First-principles data

optB86b-vdW+SOC run on tetragonal CeCoSb₂ (space group P4/nmm), +1.6% (110) biaxial strain finished: density of electronic states g(E) within roughly 0.2 eV on either side of the Fermi level = 1.295 states/eV per atom, largest on-site spin moment = 0.991 μB, largest magnitude of the atomic orbital moment μL = 0.090 μB
PBEsol run on orthorhombic Sc₂HfNiCu₂Al₃ (space group Amm2) finished: density of electronic states g(E) within roughly 0.2 eV on either side of the Fermi level = 0.574 states/eV per atom